DFT results

According to r2SCAN+U, the palladium chromium tantalum oxide PdCrTaO$_6$ (P4$_2$nm) has a Curie Weiss temperature of -69 K. According to r²SCAN, intermetallic Ti$_4$Fe (I4/mmm) (remark: With all its spins parallel, the crystal lies 2.0 meV per spin above this order in r2SCAN, which is far less than in the model. So its spins don't follow the model, and none of these values can be relied on) has a Curie Weiss temperature of -129 K. At the r2SCAN+U level, CoB$_4$O$_7$ (Cmcm) shows a Curie Weiss temperature of -13 K.